Q: What does r2SCAN+rVV10 give for TlK₂Cl₃ in No. 63?
A: The volume of the conventional unit cell is 723.4 Å³, the number of atoms in the cell is 24 and the volume per atom is 30.14 Å³.

Q: What does r²SCAN give for IrNiO₄ in No. 65?
A: The volume of the conventional unit cell (Z = 2) is 121.8 Å³.

Q: What does GGA-PBEsol give for Au4In7Pd in P-43m?
A: The volume of the conventional unit cell is 269.3 Å³ and the number of atoms in the cell is 12.

Q: What does GGA-PBEsol give for Ga₂Ti in No. 191?
A: The volume of the conventional unit cell is 45.78 Å³ and the number of atoms in the cell is 3.

Q: What does LDA give for In₂Li₂SSe₃ in No. 5?
A: The volume of the conventional unit cell is 383.4 Å³ and the number of atoms in the cell is 16.

Q: What does MACE-MPA-0 (machine-learned potential) give for Ga₄Cu₃NiCa₂ in No. 115?
A: The volume of the conventional unit cell is 178.1 Å³ and the number of atoms in the cell is 10.

Q: What does BEEF-vdW give for Al₄In₂CdLa in No. 123?
A: The volume of the conventional unit cell is 192.4 Å³ and the number of formula units Z is 1.

Task: estimate the r2SCAN+rVV10 result for Sn₇C in No. 215.
Answer: volume of the conventional unit cell (8 atoms) 234.6 Å³